{"formula": "rhombohedral CuLaO3", "xc": "r2SCAN", "unit cell volume (hexagonal axes, 30 atoms) [Å³]": 344.4}
{"formula": "C21H12F3NO3", "sg": "P-1, no. 2", "xc": "r2SCAN+rVV10", "unit cell volume [Å³]": 781.6, "number of formula units Z": 2, "volume per atom [Å³]": 9.770}
{"formula": "CaSiZn", "sg": "P6_3/mmc, no. 194", "xc": "r2SCAN", "unit cell volume [Å³]": 126.2, "number of formula units Z": 2, "volume per atom [Å³]": 21.04}
{"formula": "CuRh", "sg": "Cmmm, no. 65", "xc": "PBE", "unit cell volume (Z = 2) [Å³]": 53.72}
{"formula": "HfSe5", "sg": "Cmcm, no. 63", "xc": "optB88-vdW", "unit cell volume [Å³]": 645.6, "number of atoms in the cell": 24}
{"formula": "Pb4SSe2Te", "sg": "Fmmm, no. 69", "xc": "GFN1-xTB (tight binding)", "unit cell volume [Å³]": 846.7, "number of formula units Z": 4, "volume per atom [Å³]": 26.46}
{"formula": "GaGe2Ni2", "sg": "Pmmn, no. 59", "xc": "r2SCAN", "unit cell volume (10 atoms) [Å³]": 139.3}
{"formula": "MgNa2Sn", "sg": "P6_3/mmc, no. 194", "xc": "PBE", "unit cell volume (Z = 2) [Å³]": 225.2}
{"formula": "In3P2Sb", "sg": "P-4m2", "xc": "PBEsol", "unit cell volume (12 atoms) [Å³]": 338.9}
{"formula": "Ru4W", "sg": "I4/m, no. 87", "xc": "PBEsol", "unit cell volume (10 atoms) [Å³]": 138.5}
{"formula": "Cd2Pb3Se5", "sg": "R-3m, no. 166", "xc": "r2SCAN", "unit cell volume (hexagonal axes, 30 atoms) [Å³]": 801.9}
{"formula": "ScSbO4", "sg": "P2/c", "xc": "SevenNet-l3i5+D3(BJ) (machine-learned potential)", "unit cell volume (12 atoms) [Å³]": 141.5}
{"formula": "CuMoTi", "sg": "P4/nmm, no. 129", "xc": "r2SCAN", "unit cell volume [Å³]": 86.86, "number of formula units Z": 2}
{"formula": "Al2GaP2Sb", "sg": "I-4m2, no. 119", "xc": "PET-OMat-S+D3(BJ) (machine-learned potential)", "unit cell volume [Å³]": 275.1, "number of formula units Z": 2, "volume per atom [Å³]": 22.93}
{"formula": "PdRh2Te2", "sg": "Ibam", "xc": "r2SCAN", "unit cell volume (20 atoms) [Å³]": 373.8}
{"formula": "BiBrSn", "sg": "P3m1, no. 156", "xc": "rVV10", "unit cell volume (Z = 1) [Å³]": 93.58, "volume per atom [Å³]": 31.19}
{"formula": "CoRhZr2", "sg": "P4/mmm, no. 123", "xc": "PBEsol", "unit cell volume [Å³]": 65.34, "number of atoms in the cell": 4}
{"formula": "CaAg3Ge", "sg": "P4mm", "xc": "PBEsol", "unit cell volume (Z = 1) [Å³]": 102.0}
{"formula": "EuFI", "sg": "R-3m, no. 166", "xc": "r2SCAN+rVV10", "unit cell volume (hexagonal axes, Z = 6) [Å³]": 507.1}
{"formula": "GdO6RbTi2", "sg": "Cmc2_1, no. 36", "xc": "HSE06", "unit cell volume (40 atoms) [Å³]": 513.6}
{"formula": "GeNiPdSi", "sg": "Pmn2_1, no. 31", "xc": "PBEsol", "unit cell volume [Å³]": 111.2, "number of formula units Z": 2, "volume per atom [Å³]": 13.90}
{"formula": "Cs2CdIBr3", "sg": "Cc", "xc": "r2SCAN+rVV10", "unit cell volume [Å³]": 1182, "number of atoms in the cell": 28, "volume per atom [Å³]": 42.20}
{"formula": "AlNa3O12Ru2Si2", "sg": "I4_1/acd, no. 142", "xc": "r2SCAN", "unit cell volume (Z = 8) [Å³]": 1741}
{"formula": "CuV", "sg": "Cmmm, no. 65", "xc": "LDA", "unit cell volume (8 atoms) [Å³]": 94.74}
{"formula": "chalcopyrite silver selenogallate", "xc": "r2SCAN", "unit cell volume [Å³]": 397.7, "number of formula units Z": 4}
{"formula": "silver gallate", "sg": "I-42d, no. 122", "xc": "r2SCAN", "unit cell volume (16 atoms) [Å³]": 216.3}
{"formula": "ClHTl", "sg": "I4/mmm, no. 139", "xc": "WC", "unit cell volume (Z = 4) [Å³]": 337.4}
{"formula": "kieserite-type NiSeO4·H2O", "xc": "r2SCAN+U", "unit cell volume (36 atoms) [Å³]": 373.3}
{"formula": "Ac2PuTe3", "sg": "Immm", "xc": "r2SCAN+rVV10", "unit cell volume [Å³]": 424.8, "number of atoms in the cell": 12}
{"formula": "cubic strontium hafnium oxide", "xc": "PET-MAD-S 1.6+D3(BJ) (machine-learned potential)", "unit cell volume [Å³]": 69.17, "number of atoms in the cell": 5}
{"formula": "magnesium tetraborate", "sg": "Cmcm, no. 63", "xc": "r2SCAN", "unit cell volume (48 atoms) [Å³]": 361.9, "volume per atom [Å³]": 7.540}
{"formula": "Hf5Mo2N4Ti", "sg": "C2, no. 5", "xc": "PBEsol", "unit cell volume [Å³]": 337.0, "number of atoms in the cell": 24}